Formula; Symmetry; Theory; Result
ZnSn2SiO5; P1; r2SCAN+rVV10; "conventional cell volume 1079 Å³; number of atoms in the cell 72"
Mg2ZnO3; Immm; SevenNet-0 (machine-learned potential); conventional cell volume (Z = 2) 117.6 Å³